Formula	Symmetry	Case	Method	Direction-averaged κL (20 nm grains, 300 K, r²SCAN phonon BTE, one element's mass changed) [W/m·K]
CuAu-ordered GaAlN2	P-4m2	temperature: 300, grain: 20, mass of: Ga, mass: 27.0	Boltzmann equation in r²SCAN, with Ga's mass set to 27	31.76